Compound & Symmetry & Theory & Result \\
\hline
CCl6Sr6Te & P4/mmm & GGA-PBEsol & unit-cell volume 424.9 Å³; number of formula units Z 1 \\
Li2Se4SiSr & I-42m & r2SCAN meta-GGA & unit-cell volume (Z = 2) 379.5 Å³ \\
Au2InPt & I-4m2 & HSE06 hybrid DFT & unit-cell volume (8 atoms) 139.9 Å³ \\
GaY4Zn3 & R-3m & r2SCAN meta-GGA & unit-cell volume (hexagonal axes) 544.1 Å³; number of formula units Z 3; volume per atom 22.67 Å³ \\
BeMg2S3 & Imm2 & r2SCAN meta-GGA & unit-cell volume 236.0 Å³; number of atoms in the cell 12 \\
Mg3Pt2Ga4 & C2/m & r2SCAN meta-GGA & unit-cell volume (Z = 2) 302.0 Å³; volume per atom 16.78 Å³ \\
CdP4SSc4 & R3m & PBE0 & unit-cell volume (hexagonal axes) 774.6 Å³; number of formula units Z 3 \\
MnO3Sc & R3m & r2SCAN meta-GGA & unit-cell volume (hexagonal axes, Z = 3) 165.4 Å³; volume per atom 11.03 Å³ \\